Simulation summary

Q: What does MACE-MPA-0+D3(BJ) (machine-learned potential) give for TlOCl (Pmmn)?
A: The unit cell volume is 123.1 Å³ and the number of atoms in the cell is 6.

Q: What does r2SCAN give for Nb2Mo2C3 (Pmn21)?
A: The unit cell volume is 164.6 Å³ and the number of atoms in the cell is 14.

Task: estimate the r²SCAN+rVV10 result for trigonal plumbous hydroxide (P$\bar{3}$m1, no. 164).
Answer: unit cell volume (5 atoms) 62.75 Å³

Q: What does PBE give for tetragonal strontium titanium niobium oxide (Sr$_{2}$TiNbO$_{6}$) (I4/m, no. 87)?
A: The cell volume V is 255.9 Å³ and the number of atoms in the cell is 20.

Q: What does r²SCAN+rVV10 give for Heusler TmAu$_{2}$In (Fm$\bar{3}$m, no. 225)?
A: The conventional cell volume (16 atoms) is 327.7 Å³.

Task: estimate the r2SCAN result for monoclinic InB$_{3}$O$_{6}$ (C2, no. 5).
Answer: cell volume V (Z = 2) 240.2 Å³

Q: What does r2SCAN give for cubic LiBa$_{2}$IO$_{6}$ (Fm$\bar{3}$m, no. 225)?
A: The volume of the unit cell is 550.8 Å³, the number of formula units Z is 4 and the volume per atom is 13.77 Å³.

Q: What does PBEsol give for monoclinic AlSnGe$_{2}$C$_{3}$N (Pm, no. 6)?
A: The volume of the unit cell (8 atoms) is 101.1 Å³.

Task: estimate the PBEsol result for tetragonal Ca-Pd-Ag-Pb compound CaPdAgPb$_{2}$ (I$\bar{4}$m2, no. 119).
Answer: unit-cell volume 251.2 Å³, number of formula units Z 2 and volume per atom 25.12 Å³

Task: estimate the MACE-MPA-0 (machine-learned potential) result for monoclinic InSbTe$_{4}$ (C2/m, no. 12).
Answer: unit cell volume (Z = 2) 381.1 Å³

Q: What does PET-OMat-S (machine-learned potential) give for RbSn₂AsBr₂ (P-6m2)?
A: The unit cell volume (Z = 1) is 200.6 Å³.

Q: What does r2SCAN give for monoclinic silver copper indium fluoride (AgCuInF$_{6}$) (C2/c, no. 15)?
A: The cell volume V (36 atoms) is 528.1 Å³.

Q: What does r²SCANh give for Mg16Sn15SiO48 (R3)?
A: The unit cell volume (hexagonal axes, 240 atoms) is 2647 Å³.

Q: What does r2SCAN give for tetragonal cadmium antimonide (CdSb$_{2}$) (I4$_{1}$22, no. 98)?
A: The unit cell volume (12 atoms) is 386.8 Å³.

Q: What does SCAN+rVV10 give for CsRbCa2Sb2 (P4mm)?
A: The unit cell volume is 250.9 Å³, the number of atoms in the cell is 6 and the volume per atom is 41.81 Å³.

Task: estimate the r2SCAN result for Er2Fe3Al (R-3m).
Answer: volume of the unit cell (hexagonal axes) 303.3 Å³ and number of atoms in the cell 18

Q: What does PBEsol give for orthorhombic Si$_{8}$CGe$_{7}$ (Amm2, no. 38)?
A: The volume of the unit cell is 630.3 Å³, the number of atoms in the cell is 32 and the volume per atom is 19.70 Å³.

Task: estimate the revTPSS result for CuAu-ordered InGaP2 (P-4m2).
Answer: cell volume 91.86 Å³, number of formula units Z 1 and volume per atom 22.97 Å³

Task: estimate the HSE06 result for Sr2Ca2Sb2O (I4/mmm).
Answer: volume of the unit cell (14 atoms) 388.5 Å³ and volume per atom 27.75 Å³

Q: What does PBEsol give for tetragonal potassium magnesium antimonide (KMgSb) (P4/nmm, no. 129)?
A: The unit cell volume (Z = 2) is 187.3 Å³.

Task: estimate the MACE-MPA-0 (machine-learned potential) result for orthorhombic iridium nickel silicide (IrNiSi$_{2}$) (Pmc2$_{1}$, no. 26).
Answer: unit cell volume (8 atoms) 106.4 Å³

Task: estimate the SevenNet-0+D3(BJ) (machine-learned potential) result for monoclinic scandium indium selenide (ScInSe$_{3}$) (P2/m, no. 10).
Answer: unit cell volume 287.1 Å³ and number of formula units Z 2

Task: estimate the r2SCAN result for orthorhombic Ca-Mg compound CaMg$_{6}$ (Pnma, no. 62).
Answer: unit-cell volume 715.1 Å³ and number of atoms in the cell 28

Q: What does PBEsol give for Hf2TiVO8 (P-1)?
A: The unit cell volume (Z = 1) is 134.4 Å³.

Q: What does PET-OMat-S (machine-learned potential) give for tetragonal Zr-Ti-Au-Ag compound ZrTi$_{7}$Au$_{2}$Ag$_{2}$ (I4mm, no. 107)?
A: The volume of the conventional unit cell is 427.7 Å³ and the number of formula units Z is 2.

Task: estimate the PET-OMat-S (machine-learned potential) result for La5Bi4Sb (Immm).
Answer: unit cell volume (20 atoms) 731.9 Å³

Q: What does r2SCAN give for tetragonal barium indium oxide (I$\bar{4}$2m, no. 121)?
A: The cell volume (18 atoms) is 312.9 Å³.

Task: estimate the r2SCAN result for CaTi2Rh3 (P4/mmm).
Answer: cell volume (6 atoms) 99.30 Å³

Q: What does r2SCAN give for BaPd3As (P4/nmm)?
A: The volume of the unit cell (Z = 2) is 207.7 Å³.

Q: What does r2SCAN give for Ba2In4Sn3Ge (P-4m2)?
A: The unit cell volume is 305.9 Å³ and the number of formula units Z is 1.

Q: What does r²SCAN+rVV10 give for monoclinic W-Fe-Bi compound WFeBi$_{2}$ (C2/m, no. 12)?
A: The cell volume (96 atoms) is 2237 Å³.

Task: estimate the r2SCAN result for Be3Mn4Si3O12S (P-43n) (remark: not the ground state).
Answer: unit cell volume 566.4 Å³ and number of atoms in the cell 46